Calculated properties

monoclinic Cr3O8Zn2 (#12), (100) facet, 14.2 Å thick film by hybrid DFT (HSE06) (remark: doubtful) => theoretical band-gap energy 1.67 eV
tetragonal Ga2Se2Te (#109), N replacing Te, under the most favorable growth conditions for the defect by r2SCAN+rVV10 with HSE06 band edges => formation energy in the +1 charge state with the Fermi level at the valence band maximum 4.57 eV, formation energy in the 0 charge state with the Fermi level at the valence band maximum 3.68 eV, formation energy in the -1 charge state with the Fermi level at the valence band maximum 4.51 eV
BaIr2Sb2 (P21/m) by DFT (r2SCAN) => interband imaginary permittivity ε″ at 0.5 eV 58, interband imaginary permittivity ε″ at 0.75 eV 42, interband imaginary permittivity ε″ at 1 eV 32, interband imaginary permittivity ε″ at 1.25 eV 25, interband imaginary permittivity ε″ at 1.5 eV 22, interband imaginary permittivity ε″ at 2 eV 13
orthorhombic CaGa2Se4 (#70), vacant Ca site, 8b site (0.12, 0.12, 0.62), under growth conditions most favorable to the defect by r2SCAN with HSE06 band edges => formation energy in the +3 charge state with the Fermi level at the valence band maximum 1.43 eV, formation energy in the +1 charge state with the Fermi level at the valence band maximum 2.00 eV, formation energy in the 0 charge state with the Fermi level at the valence band maximum 1.92 eV, formation energy in the -1 charge state with the Fermi level at the valence band maximum 2.59 eV, formation energy in the -2 charge state with the Fermi level at the valence band maximum 3.37 eV
triclinic C10H16CoO10 (#2) by r2SCAN+U+rVV10 => ω_max 3598 cm⁻¹, highest long-wavelength LO phonon frequency ω_LO 3597 cm⁻¹, average phonon frequency 1099 cm⁻¹, equivalent Debye temperature for the first phonon frequency moment 2109 K, largest gap in the vibrational density of states (VDOS) 1323 cm⁻¹, zero-point energy 204.4 meV/atom
Xe (Fm-3m), at 2 GPa by rev-vdW-DF2 => volume 46.1 Å^3/atom
trigonal Mo3NbSe6Te2 (#156), pressure: 2 GPa by DFT (r2SCAN) => DOS near E_F (about ±0.4 eV) 0.268 states/eV per atom
glassy Te-Sb-Se-Ge (20 at.% Sb, 11 at.% Se and 6 at.% Ge, balance Te) by r2SCAN+rVV10 (remark: a learned potential made the glass) => density ρ 5.681 g/cm³, Young modulus 21.050 GPa, ⟨CN⟩ 2.556, average bond distance 2.802 Å, E_form 0.013 eV/atom
C3H5NO2SZn (P212121) by hybrid DFT (HSE06) => theoretical smallest direct band-gap energy E_g,dir 5.66 eV, theoretical SOC-corrected band gap 5.63 eV
β-F2Sn (#19), conduction electrons by HSE06+SOC => Seebeck coefficient S at T = 300 K and doping concentration 1e+18 cm⁻³ -541 μV/K, Seebeck coefficient S at T = 300 K and doping concentration 1e+19 cm⁻³ -344 μV/K, Seebeck coefficient S at T = 300 K and doping concentration 1e+20 cm⁻³ -165 μV/K, Seebeck coefficient S at T = 300 K and doping concentration 1e+21 cm⁻³ -56 μV/K
orthorhombic In4LaMgPd2 (#38) by DFT (r2SCAN) => N(E_F) 0.40 per eV per atom
orthorhombic Al2Au3Cu (#74) by DFT (r2SCAN) => ⟨V_Bader⟩(Cu) 11.5 Å3, ⟨V_Bader⟩(Au) 22.7 Å3, ⟨V_Bader⟩(Al) 6.5 Å3
monoclinic Bi2CrSe6Tl3 (#12) by r2SCAN+rVV10 => ⟨V_Bader⟩(Tl) 30.0 Å3, ⟨V_Bader⟩(Bi) 23.7 Å3, ⟨V_Bader⟩(Cr) 11.3 Å3, ⟨V_Bader⟩(Se) 29.9 Å3
orthorhombic I4Li2Zn (#65) by PET-OMAD-S+D3(BJ) (machine-learned potential) => Voigt–Reuss–Hill shear modulus 17.56 GPa, aggregate Young's modulus Y (VRH) 42.54 GPa, Poisson's ratio (Hill) 0.211, longitudinal sound velocity v_l (polycrystalline) 2.998 km s⁻¹, v_t (polycrystal) 1.814 km s⁻¹, Debye temperature from elastic constants 201.3 K
ZnGeSiO5 (Pnnm) by DFT (r2SCAN) => magnetic moment 0.00 μB per atom
tetragonal InY4Zn (#123) by DFT (r2SCAN) => lightness (L*) 75, CIE a* 2, CIELAB yellow-blue coordinate b* 1, chroma (C*_ab) 2
NbMoSeTe3 (P3m1), +3% biaxial strain in the (0001) plane by hybrid DFT (HSE06) => DOS near E_F (about ±0.2 eV) 0.160 states/eV per atom, spin polarization around the Fermi energy -71.13 %, highest spin magnetic moment among all atomic sites 0.706 Bohr magnetons
tetragonal Co2HfSi2 (#139), under biaxial strain of +2% in the (110) plane, other dimensions fixed by HLE17 => DOS near E_F (about ±0.2 eV) 0.582 states/eV per atom
monoclinic Cu3Li2O14Se4 (#15), T = 300 K by DFT (r2SCAN) => cubic anharmonic force as a percentage of the harmonic force at classical thermal displacements 17, 4ph percentage of the scattering rate of heat-carrying modes 11, 100 × κ_C/(κ_P + κ_C) 17
monoclinic AgHg2InSe4 (#8) by hybrid DFT (HSE06) => theoretical smallest direct band-gap energy E_g,dir 0.23 eV, theoretical SOC-corrected band gap 0.20 eV
Cu2MgSnS4 (I-42m), Cu vacancy, in the growth that favours it most by r2SCAN with HSE06 band edges => formation energy in the 0 charge state with the Fermi level at the valence band maximum 1.27 eV, formation energy in the -1 charge state with the Fermi level at the valence band maximum 1.38 eV
K2Cd2SeS2 (C2/m) by r2SCAN+rVV10 => S 3p orbital occupancy per atom 5.2, centroid of the occupied S 3p PDOS (E_VBM = 0) -2.41 eV
glassy (In0.61Al0.39)2O3 by r2SCAN+rVV10 (remark: a learned potential made the glass) => optical dielectric constant 3.77, static dielectric constant ε_0 12.9
orthorhombic AlMgS4Ti (#74) by r2SCAN shifted to the HSE06 gap => refractive index n (λ → ∞) 2.40, high-frequency dielectric constant 5.77, RI at 589 nm 2.62, optical birefringence (λ → ∞) 0.062, birefringence Δn at 589 nm 0.172, direct absorption onset at α = 1 μm⁻¹ 1.84 eV
monoclinic Cu2HgS2SiTe2 (#5), Bi replacing S, 1 in every 8 substituted by DFT (r2SCAN) => unit cell dimension a 12.53 Å, lattice constant b 5.855 Å, unit cell dimension c 5.833 Å, mean dopant-site bond length (CN = 3) 2.628 Å, per-atom volume change ΔV/V_0 2.921 %
orthorhombic AuCaZn (#62) by DFT (r2SCAN) => width of the hyperbolic frequency range 0.00 eV, mean ε2 over 800–2500 nm (interband only, no Drude term) 30
rhombohedral CoMn3Sn2V2 (#160) by DFT (PBEsol) (remark: doubtful: the average over energy may be far from the value at the Fermi level itself, and can even change the other way) => DOS near E_F (about ±0.2 eV) 0.448 states/eV per atom
monoclinic GeKS4Y (#4), T = 300 K by r2SCAN+rVV10 => grain-interior phonon thermal conductivity parallel to a at 100 nm grain size 1.2 W/m-K, lattice contribution to the thermal conductivity along b within one grain of size 100 nm 1.2 W/m-K, lattice thermal conductivity along the c axis within a single 100 nm grain 0.57 W/m-K
monoclinic BClO7Tm4 (#14), Be replacing B by r2SCAN with HSE06 band edges => number of unpaired electrons in the +1 charge state 0.00, number of unpaired electrons in the 0 charge state 1, number of unpaired electrons in the -1 charge state 0.00
TiO2-II (Pbcn), Cl on O's site by hybrid DFT (HSE06) (remark: further charges may be stable) => trap level E_t − E_v (1+/0) 3.62 eV, donor ionization energy (1+/0) 0.58 eV
rhombohedral AuMg4Zn3 (#166) by DFT (r2SCAN) => nearest-neighbour bond length d(Mg–Au) 2.79 Å, nearest-neighbour bond length d(Mg–Zn) 2.79 Å
InTiVF6 (C2/c) by r2SCAN+U => modulus of rigidity 9.9 GPa, Young modulus 27.2 GPa, Poisson ratio 0.37, density ρ 3.56 g/cm³, bulk modulus (K) 32.3 GPa, A_U 0.73